{"formula": "hexagonal perovskite BaLa4Ti4O15", "xc": "DFT-r2SCAN", "cell volume (48 atoms) [Å³]": 595.7}